DFT results

With PET-MAD-S 1.6 (machine-learned potential), we obtain for trigonal AlGaN2 (P3m1) a unit-cell volume (4 atoms) of 43.62 Å³.
With DFT-r2SCAN, we obtain for LaCoSb (Cmcm) a volume of the conventional unit cell of 294.6 Å³ and a number of formula units Z of 4.
Calculations on Ba2NiF6 (P-3m1) with DFT-HSE06 yield a unit cell volume of 130.7 Å³, a number of formula units Z of 1 and a volume per atom of 14.52 Å³.
With DFT-r2SCAN, we obtain for CsKNaP (P-3m1) a unit cell volume (8 atoms) of 280.1 Å³.
Calculations on ZnMg2N2 (P-3m1) with DFT-r2SCAN yield a cell volume (Z = 1) of 56.13 Å³.
With DFT-r2SCAN, we obtain for orthorhombic GaLiRbF6 (Imma) a conventional cell volume (36 atoms) of 499.3 Å³ and a volume per atom of 13.87 Å³.
With HSEsol, we obtain for CsCuBr3 (I4/mcm) a conventional cell volume (Z = 4) of 597.8 Å³.
With DFT-r2SCAN, we obtain for hexagonal ZrNi2Sb (P6_3/mmc) a cell volume V (Z = 2) of 126.4 Å³.
Calculations on orthorhombic CuAgSrSi2 (F222) with DFT-PBEsol yield a cell volume V (Z = 4) of 364.6 Å³.
With DFT-PBEsol, we obtain for antiperovskite Na3TeH a unit-cell volume (5 atoms) of 104.2 Å³.
Calculations on antiperovskite Ni3CoN with DFT-r2SCAN yield a cell volume of 51.10 Å³ and a number of formula units Z of 1.
With r2SCAN+U+rVV10, we obtain for delafossite silver chromite (R-3m) a volume of the unit cell (hexagonal axes) of 141.8 Å³ and a number of atoms in the cell of 12.
Calculations on monoclinic Al15FeCu8O32 (C2/m) with r2SCAN+U yield a volume of the unit cell (112 atoms) of 1055 Å³.
Calculations on tetragonal MnCoSr2O6 (I4/mmm) with r2SCAN+U yield a unit cell volume (20 atoms) of 227.8 Å³.
Calculations on tetragonal GaFeCu2S4 (I-42m) with HSEsol yield a unit cell volume (Z = 2) of 291.4 Å³.
With DFT-r2SCAN, we obtain for RbLi3Zn4F12 (Im-3) a unit-cell volume of 446.4 Å³ and a number of atoms in the cell of 40.